Computed values

- magnesium hafnate (MgHfO3) (space group No. 148): DFT-r2SCAN static relative permittivity 13.9
- protactinium(IV) bromide (PaBr4) (space group No. 141): r2SCAN+rVV10 and HSE06 (remark: has imaginary modes) static relative permittivity 12.2
- inverse spinel CuGa2O4 (space group Imma): r2SCAN and HSE06 static relative permittivity 10.4
- Rb2AuCl (rubidium gold chloride) (space group No. 166): GAM static relative permittivity 5.8
- calcium metavanadate (CaV2O6) (space group No. 12): r2SCAN+D4 static relative permittivity 11.2 [expt.: static permittivity = 10.2 (ceramic, microwave frequency)]
- wurtzite beryllium monoxide (space group No. 186): PBE+D3 static relative permittivity 7.1 [expt.: static permittivity = 6.9]
- BrDyMoO4 (space group No. 2): DFT-r2SCAN static relative permittivity 10.8
- barium magnesium tantalum oxide (Ba3MgTa2O9) (space group No. 164): r2SCAN+D3 static relative permittivity 26.5 [expt.: static permittivity = 24 (ceramic, microwave frequency)]
- AgCuHfMgTe4 (space group No. 82): DFT-r2SCAN static relative permittivity 10.3
- SrCu2O2 (strontium copper oxide) (space group No. 141), uniaxial [001] strain of +2%: DFT-r2SCAN static relative permittivity 12.8
- Br2ClK3 (space group No. 164), at 0.5 gigapascals: DFT-PBEsol static relative permittivity 5.1
- As2B4InPSb2 (space group No. 1): DFT-PBEsol (remark: doubtful) static relative permittivity 14.8
- Hg2BeTe3 (mercury beryllium telluride) (space group No. 36): DFT-r2SCAN static relative permittivity 16.6
- CaYCuSe3 (calcium yttrium copper selenide) (space group No. 63): DFT-r2SCAN static relative permittivity 16.6
- potassium hexabromoselenate(IV) (K2SeBr6) (space group No. 128): r2SCAN and r2SCAN+rVV10 (remark: has imaginary modes) static relative permittivity 9.6
- tristrontium uranate (Sr3UO6) (space group No. 14): DFT-r2SCAN static relative permittivity 15.0
- SrV4O9 (space group P4/n): PBEsol+U static relative permittivity 7.6
- Li2Ga2Se3Te (space group C2), +2% biaxial strain in the (010) plane, other dimensions held: DFT-r2SCAN static relative permittivity 8.7
- As2BaGa2O7 (space group No. 155): DFT-r2SCAN static relative permittivity 9.9
- Na2Ni(SO4)2·4H2O (space group P21/c): r2SCAN+U and HSE06 static relative permittivity 5.5
- Ge3S4Sn (space group No. 6): r2SCAN and r2SCAN+rVV10 static relative permittivity 21.3
- O6SiSnZn2 (space group No. 146): DFT-PBEsol static relative permittivity 18.0
- BaSr4Au2O8 (barium strontium gold oxide) (space group No. 139): DFT-r2SCAN static relative permittivity 13.1